ThZn2 [P6/mmm]
functional: r²SCAN+rVV10
unit-cell volume: 63.28 Å³
number of atoms in the cell: 3

CuPt-ordered GaAlAs2 [R3m]
functional: PET-OMAD-S (machine-learned potential)
unit-cell volume (hexagonal axes): 274.0 Å³
number of atoms in the cell: 12

ScAu2Al [P63/mmc]
functional: r2SCAN
unit-cell volume: 146.3 Å³
number of atoms in the cell: 8

Cu2ZnSnSe4 [I-42m]
functional: revPBE+D3
unit-cell volume (Z = 2): 360.6 Å³

Mg3SnTaN5 [C2/m]
functional: r2SCAN
unit-cell volume (40 atoms): 430.4 Å³
volume per atom: 10.76 Å³

InGaSeS [P3m1]
functional: LDA
unit-cell volume: 195.3 Å³
number of formula units Z: 2

FrCeAgS3 [Cmcm]
functional: r²SCAN+rVV10
unit-cell volume: 675.6 Å³
number of atoms in the cell: 24
volume per atom: 28.15 Å³

Ga7AlAs8 [F-43m]
functional: r²SCAN+rVV10
unit-cell volume (64 atoms): 1442 Å³
volume per atom: 22.53 Å³